Computed values

compound	symmetry	system	method	minimum eigenvalue of the G0W0 electron effective mass tensor [m0]	electron effective mass m* from one-shot GW along the axis of largest mass [m0]	assured conduction-band density of states effective mass in the G0W0 approximation [m0]	G₀W₀ conduction-band complexity factor	assured electron complexity factor (G0W0)
MoW₃Te₈	P6₃/mmc	start: r²SCAN, carriers: electrons	G0W0 from r2SCAN	0.58	0.60	1.73	5	5